Simulation summary

- (001) orthorhombic Zr3Ni surface (space group Pnma, orthorhombic), treated as non-magnetic: r2SCAN vacuum work function 3.49 eV
- monoclinic BaAl4Se7 (space group Pc, monoclinic): SCAN calculated smallest direct gap 2.94 eV
- tetragonal Ag2CdGeO4 (space group I-4, tetragonal), electron transport: HSE06 + spin-orbit coupling S at carrier concentration 1e+18 cm⁻³ and T = 300 K -329 uV/K, S at carrier concentration 1e+19 cm⁻³ and T = 300 K -148 uV/K, S at carrier concentration 1e+20 cm⁻³ and T = 300 K -40 uV/K
- rhombohedral GaAlP2 (space group R3m, rhombohedral): r2SCAN per-axis u_rms of Al at T = 0 K 5.1 pm, per-axis u_rms of Al at T = 300 K 8.4 pm, per-axis u_rms of P at T = 0 K 4.7 pm, per-axis u_rms of P at T = 300 K 8.0 pm, per-axis u_rms of Ga at T = 0 K 4.2 pm, per-axis u_rms of Ga at T = 300 K 8.4 pm